DFT results

compound & symmetry & theory & elastic shear modulus [GPa] & Young's modulus [GPa] & lateral contraction ratio ν & density ρ [g/cm^3] & B [GPa] & A$_{U}$ \\
\hline
LaPt2Ge2 & P21/c & DFT (r2SCAN) & 50.5 & 135 & 0.33 & 11.5 & 136 & 0.24 \\